Calculations on tetragonal Au₂YSi₂ (No. 139) with DFT-r2SCAN yield a ΔE_hull of 7 meV atom⁻¹, a cohesive energy of 4.66 eV/atom, an electronic density of states at the Fermi level N(E_F) of 0.23 per eV per atom, an unenhanced Sommerfeld coefficient γ of 2.75 mJ/(mol K²), a density ρ of 9.74 g/cm³ and an energy of formation including the spin-orbit interaction of -0.619 eV/atom.
Calculations on CaRhCoP2 (I-4m2) (+1.5% biaxial strain in the (100) plane) with PBEsol+DMFT yield an electronic specific-heat coefficient γ of 10.300 mJ/(mol K²).
Calculations on rhombohedral FeYGe₂ (No. 166) with PBEsol+DMFT (remark: not the ground state) yield an electronic specific-heat coefficient γ of 13.260 mJ/(mol K²).
Calculations on cubic GaBa₂SbO₆ (No. 225) with DFT-r2SCAN yield a heat capacity at constant volume (50 K) of 33 J/(mol K), a heat capacity at constant volume (100 K) of 95 J/(mol K), a heat capacity at constant volume (200 K) of 171 J/(mol K), a heat capacity at constant volume (298 K) of 205 J/(mol K), a heat capacity at constant volume (600 K) of 236 J/(mol K) and a heat capacity at constant volume (1000 K) of 244 J/(mol K).